Measurements on Ga2Se3 (Cc) find a band gap of 1.98 eV (β, 300 K, indirect, optical absorption). At the HISS level, monoclinic Ga₂Se₃ shows a theoretical HISS band gap of 2.49 eV and a theoretical difference between the lowest direct and fundamental band gaps (E_dir − Eg) in HISS of 0.00 eV.